Calculated properties

1. CdSnPAs (R3m): PET-OMAD-S (machine-learned potential) conventional cell volume (hexagonal axes) 319.9 Å³, number of formula units Z 3
2. Ni5O4(AsO4)2 (P-1): r²SCAN conventional cell volume (Z = 1) 201.4 Å³
3. Ba2ZrSi2O8 (P4bm): MACE-MPA-0 (machine-learned potential) conventional cell volume 413.1 Å³, number of atoms in the cell 26, volume per atom 15.89 Å³
4. ordered Sr0.5Ca0.5Al2PtPb (Amm2): HSE06 conventional cell volume 447.0 Å³, number of atoms in the cell 20